compound	symmetry	system	method	result
ordered Sr$_{0.5}$Ca$_{0.5}$Ir$_2$	#216	-	r2SCAN	real part ε$_1$ of the complex permittivity for 633 nm light -15; optical dielectric constant (imaginary part, 633 nm) 36
Ag2 Na2 Se4 Th1	#12	(001) slab, 6.9-Å-thick slab	HSE06	surface energy σ 0.2 J m⁻²